Simulation summary

Within PBE, palladium is found to have a cell volume (4 atoms) of 61.13 Å³. orthorhombic AgPtY (Cmcm, no. 63) was studied in r2SCAN+SOC, where its cell volume (12 atoms) equals 244.2 Å³. cubic Cl₆Rb₂Rh (Fm3̄m, no. 225) was studied in r2SCAN+rVV10, where its cell volume equals 924.8 Å³, its number of atoms in the cell equals 36 and its volume per atom equals 25.69 Å³. Within r2SCAN+rVV10, rhombohedral NaSe₆Zr₃ (R3̄, no. 148) is found to have a cell volume (hexagonal axes) of 790.5 Å³ and a number of atoms in the cell of 30. monoclinic HfPtS₃Se₃Zr (Cm, no. 8) was studied in rev-vdW-DF2, where its cell volume equals 399.9 Å³ and its number of atoms in the cell equals 18. Within HSEsol, cubic Pt₃Sb₄Zr₃ (I4̄3d, no. 220) is found to have a cell volume of 812.4 Å³ and a number of atoms in the cell of 40. rhombohedral CdMgSTe (R3m, no. 160) was studied in MS1, where its cell volume (hexagonal axes, 12 atoms) equals 346.3 Å³. Within r2SCAN, MoIrCu4 (F-43m) is found to have a cell volume of 295.4 Å³, a number of atoms in the cell of 24 and a volume per atom of 12.31 Å³.